Calculated properties

Calculations on trigonal CoCu2Al3 (No. 156) with EAM (force field) (remark: doubtful: it relaxed to a cell whose proportions differ from the given one's by over 8%) yield a unit-cell volume (Z = 1) of 84.84 Å³.

With r2SCAN+D3(BJ)-ATM+SOC, we obtain for rhombohedral In4Al3P7 (No. 160) a unit-cell volume (hexagonal axes, Z = 3) of 973.2 Å³.

Calculations on monoclinic Tb7Cr4B9 (No. 12) with DFT-PBE yield a unit-cell volume of 699.2 Å³, a number of atoms in the cell of 40 and a volume per atom of 17.48 Å³.

Calculations on orthorhombic KLiCu2Br4 (No. 23) with PET-OMAD-S (machine-learned potential) yield a unit-cell volume of 426.5 Å³ and a number of formula units Z of 2.

With DFT-PBEsol, we obtain for Al5P2As2Sb (R3m) a unit-cell volume (hexagonal axes, 30 atoms) of 689.9 Å³.

Calculations on monoclinic Cs2Th3Te6 (No. 12) with DFT-PBEsol yield a unit-cell volume (Z = 2) of 916.5 Å³.

With DFT-PBEsol, we obtain for tetragonal CaCo2SiGa (No. 107) a unit-cell volume of 152.7 Å³, a number of formula units Z of 2 and a volume per atom of 15.27 Å³.

Calculations on rhombohedral Sn5Ge2Si3 (No. 160) with PET-OMAD-S (machine-learned potential) yield a unit-cell volume (hexagonal axes) of 824.9 Å³, a number of formula units Z of 3 and a volume per atom of 27.50 Å³.

Calculations on ScAl2CNO (R-3m) with HISS yield a unit-cell volume (hexagonal axes, 36 atoms) of 394.5 Å³.

Calculations on hexagonal Sc2AgAl3 (No. 187) with DFT-r2SCAN yield a unit-cell volume (6 atoms) of 110.8 Å³.

Calculations on monoclinic Pd4Cu3 (No. 12) with DFT-r2SCAN yield a unit-cell volume of 193.3 Å³ and a number of formula units Z of 2.

Calculations on orthorhombic Ga3AlAsP2Sb (No. 38) with GFN1-xTB (tight binding) yield a unit-cell volume (32 atoms) of 758.9 Å³.

With MACE-MPA-0+D3(BJ) (machine-learned potential), we obtain for orthorhombic YScInN3 (No. 44) a unit-cell volume (12 atoms) of 153.2 Å³ and a volume per atom of 12.76 Å³.

With r2SCAN+rVV10, we obtain for tetragonal NbCrN (No. 129) a unit-cell volume (Z = 2) of 67.30 Å³.

Calculations on InGaAl2SbAs3 (Pm) with PET-OMAD-S (machine-learned potential) yield a unit-cell volume of 204.6 Å³ and a number of formula units Z of 1.

With PET-OMat-S (machine-learned potential), we obtain for tetragonal BaZn3Al (No. 107) a unit-cell volume (Z = 2) of 230.7 Å³.